Ga2Ir2La [I4/mmm, #139], neutral antisite lanthanum on the gallium sublattice, 25-atom cell, from the pure elements
functional: r2SCAN
formation energy: 2.25 eV